Calculated properties

crystal; symmetry; system; functional; result
tetragonal CaScAu4; P4/mmm; -; r2SCAN meta-GGA; calculated band-gap energy 0.00 eV
SrHfS3; R-3; -; r2SCAN+rVV10; "convex hull distance ΔE_hull 65 meV/atom; cohesive energy per atom 5.63 eV/atom; density 4.81 g cm⁻³; formation energy E_f calculated with spin–orbit coupling (SOC) -2.055 eV/atom"
LaPdSi3; P2/m; -; r2SCAN meta-GGA; bulk resistivity times mean free path along the axis where the product is largest 51.0 ×10⁻¹⁶ Ω m²
rhombohedral ordered Zr0.75Ti0.25N; R-3m; paired Ti-on-Zr and Zr-on-Ti antisites, charge: 0; r2SCAN meta-GGA; close anti-site pair energy 0.14 eV